r2SCAN meta-GGA run on RhGeTe [Pbca] finished: volume of the unit cell = 476.6 Å³, number of formula units Z = 8, volume per atom = 19.86 Å³
r2SCAN+rVV10 run on HfTiC2 [#166] finished: unit cell volume (hexagonal axes) = 135.2 Å³, number of formula units Z = 3
r2SCAN+U run on NaWF6 [#71] finished: unit cell volume = 289.8 Å³, number of atoms in the cell = 16
r2SCAN meta-GGA run on Co10Au2In3Bi [#47] finished: unit cell volume (16 atoms) = 237.0 Å³, volume per atom = 14.81 Å³
Hartree-Fock run on Sr2Mg4BiSb3 [Amm2] finished: unit cell volume (20 atoms) = 656.8 Å³, volume per atom = 32.84 Å³
DFT-LDA run on 3C-SiC [#216] finished: unit cell volume = 80.59 Å³, number of formula units Z = 4
MS-B86bl run on Cu2ZnCl4 [P-42m] finished: cell volume V (Z = 1) = 159.1 Å³
DFT (PBEsol) run on elpasolite Cs2NaLaCl6 finished: unit cell volume (40 atoms) = 1297 Å³
r2SCAN meta-GGA run on IrP2 [#14] finished: unit cell volume (12 atoms) = 183.4 Å³
DFT (PBEsol) run on MgGa2SnN4 [#25] finished: unit-cell volume = 101.3 Å³, number of formula units Z = 1
DFT (PBEsol) run on MgIn2HfO6 [#164] finished: volume of the unit cell = 126.1 Å³, number of formula units Z = 1
WC run on Ba2Pd2Se3S [#6] finished: unit cell volume (8 atoms) = 217.4 Å³, volume per atom = 27.18 Å³
r2SCAN+rVV10 run on Li3Sm2YTe6 [C2/m] finished: unit cell volume = 697.2 Å³, number of formula units Z = 2, volume per atom = 29.05 Å³
PBE+D3(BJ) run on SbB5P6 [#38] finished: unit cell volume (Z = 2) = 389.2 Å³
HSE06+D3(BJ) run on As4S3O [#1] finished: unit cell volume = 166.0 Å³, number of atoms in the cell = 8
r2SCAN+rVV10 run on GaSAt [P21/c] finished: unit-cell volume = 360.6 Å³, number of formula units Z = 4
DFT (PBE) run on cubic ZrO2 finished: unit-cell volume (12 atoms) = 132.8 Å³
MACE-MPA-0 (machine-learned potential) run on Nb2Zn [#129] finished: volume of the unit cell (Z = 2) = 103.5 Å³
DFT-LDA run on PtPb2 [#140] finished: cell volume = 271.9 Å³, number of atoms in the cell = 12, volume per atom = 22.66 Å³
SevenNet-0 (machine-learned potential) run on CrFeIr2 [#47] (remark: doubtful: it relaxed to a cell whose proportions differ from the given one's by over 8%) finished: volume of the conventional unit cell = 52.68 Å³, number of atoms in the cell = 4, volume per atom = 13.17 Å³
r2SCAN meta-GGA run on CaEuAuAs [#216] finished: conventional cell volume (16 atoms) = 393.9 Å³, volume per atom = 24.62 Å³
DFT (PBEsol) run on Fe2Pt5Ni3 [C2/m] finished: unit cell volume = 262.2 Å³, number of formula units Z = 2
r2SCAN meta-GGA run on Sc5Ru [#12] finished: conventional cell volume = 266.6 Å³, number of atoms in the cell = 12
SevenNet-l3i5 (machine-learned potential) run on Al3Pt2 [#166] finished: conventional cell volume (hexagonal axes) = 232.8 Å³, number of atoms in the cell = 15
SevenNet-l3i5 (machine-learned potential) run on Zr3TiO8 [#21] finished: unit cell volume (24 atoms) = 337.8 Å³
PET-OMat-S (machine-learned potential) run on spinel Ni3S4 finished: unit cell volume = 838.1 Å³, number of atoms in the cell = 56
vdW-DF-cx run on SrSb2 [#11] finished: unit cell volume (Z = 2) = 182.6 Å³, volume per atom = 30.43 Å³
PET-OMat-S+D3(BJ) (machine-learned potential) run on marcasite-type FeSe2 [#58] finished: unit cell volume = 96.28 Å³, number of formula units Z = 2
r2SCAN+rVV10 run on SrCdHf2O6 [R3] finished: unit cell volume (hexagonal axes, Z = 3) = 412.8 Å³, volume per atom = 13.76 Å³
r2SCAN+U run on bixbyite-type Cr2O3 finished: unit-cell volume (Z = 16) = 802.4 Å³
SOGGA11 run on In4AuCu [I422] finished: unit cell volume = 262.0 Å³, number of formula units Z = 2, volume per atom = 21.83 Å³
r2SCAN+D4 run on bixbyite Dy2O3 finished: unit cell volume = 1183 Å³, number of formula units Z = 16, volume per atom = 14.79 Å³